First-principles data

Ag₂InIrO₄ (space group No. 162) was studied in HSE06, where its calculated direct gap Eg^dir equals 1.32 eV, its calculated Eg (with SOC) equals 1.01 eV, its theoretical density equals 8.74 g/cm3 and its energy relative to competing phases equals 68 meV atom⁻¹. chalcopyrite MgSnSb₂ was studied in HSE06, where its calculated direct gap Eg^dir equals 1.03 eV.